Computed values

Compound & Symmetry & System & Functional & Electronic specific heat coefficient C_el/T [mJ/(mol K²)] \\
\hline
Ti2InAl & P4/mmm & (110) surface, 4.1 Å film & PBEsol+DMFT & 69.36 \\